Calculated properties

r2SCAN gives Ta$_{5}$Fe$_{4}$Ru (space group P4/mmm, No. 123) an Im ε$_{inter}$ at ħω = 0.5 eV of 47, an Im ε$_{inter}$ at ħω = 0.75 eV of 37, an Im ε$_{inter}$ at ħω = 1 eV of 28, an Im ε$_{inter}$ at ħω = 1.25 eV of 32, an Im ε$_{inter}$ at ħω = 1.5 eV of 28 and an Im ε$_{inter}$ at ħω = 2 eV of 24. r²SCAN+rVV10 with HSE06 band edges gives the Sr$_\text{Ag}$ defect in AgMg$_{2}$AlTe$_{4}$ (space group I$\bar{4}$2m, No. 121) (under the most favorable growth conditions for the defect) a defect formation energy E^f for a mid-gap Fermi level of 1.65 eV. r²SCAN+rVV10 predicts that cubic Na$_{2}$S(111) with a trigonal MgBr$_{2}$(0001) overlayer has an interface separation energy of 0.165 J/m2, a minimum interfacial distance of 3.05 Å and a dipole potential step across the interface of -0.153 eV. r2SCAN gives half-Heusler ScNiSb (temp. 600 K) a lattice thermal conductivity of 6.8 W m⁻¹ K⁻¹, an isotopically pure lattice thermal conductivity of 6.9 W m⁻¹ K⁻¹, a phonon thermal conductivity for a grain size of 100 nm of 5.0 W m⁻¹ K⁻¹, a lattice heat diffusivity of 3.1 mm²/s, an isochoric heat capacity per unit volume of 2.18 MJ/(m³ K) and a heat-capacity-weighted anharmonic linewidth-to-frequency ratio in percent of 1.1. r²SCAN+U gives Ca2NpO5 (space group C2/c) a net spin moment of 0.0 Bohr magnetons per atom. HISS gives SrCaPd2P2 (space group Pmm2) a density of electronic states g(E) within roughly 0.4 eV on either side of the Fermi level of 0.344 states/eV per atom. r²SCAN+DMFT at 600 K with a fixed double counting gives Zr$_{4}$MnRuO (space group F$\bar{4}$3m, No. 216) (double counting: fixed, bands: r2scan, kelvin: 600) a magnetic-ion contribution to the states at the poorer edge of the DMFT gap (0 if there is no gap or a wide band sets it) of 0.00 %. r2SCAN predicts that Ni3Ir (space group Pm-3m) has a μ_Ni of 0.92 Bohr magnetons and a μ_Ir of 0.69 Bohr magnetons.